crystal  space group  method  remark  log moment slope with log volume  hydrostatic bulk modulus [GPa]  observed
CaSc2Mg3  P4/mmm  DFT (r2SCAN)  -  0.41  40.5  -
Ba2NaO6Os  Fm-3m  DFT (r2SCAN)  -  0.07  94.0  -
V2Ru3In  P4/mmm  DFT (r2SCAN)  -  2.41  205  -
S2Se4TaV2  P3m1  r2SCAN+rVV10  -  0.51  32.2  -
CoPdPt2  P4/mmm  DFT (r2SCAN)  -  0.15  225  -
Ba4Ga2Al3  C2/m  DFT (r2SCAN)  -  0.96  22.6  -
Co4IrNi7  P-1  DFT (r2SCAN)  -  0.66  227  -
FeIr5  P-62m  DFT (r2SCAN)  -  0.75  325  -
WCrB2  Amm2  DFT (r2SCAN)  -  2.88  293  -
CrMo2V2  Cmcm  DFT (r2SCAN)  -  7.04  187  -
Ge3Li2Tm3  Cmcm  DFT (r2SCAN)  4f moments left out  -0.47  62.7  -
MnS2  Pnnm  DFT (r2SCAN)  -  0.84  75.2  MnS2 (hauerite, Pa-3): bulk modulus 76 GPa (powder, isothermal, static compression)
MgMnSc2  P4/mmm  DFT (r2SCAN)  -  0.45  55.8  -
CoMnV2  P4/mmm  DFT (r2SCAN)  -  5.45  186  -
CoRh5Y6  Cmmm  DFT (r2SCAN)  -  1.99  108  -
N3PV  Amm2  DFT (r2SCAN)  -  1.63  200  -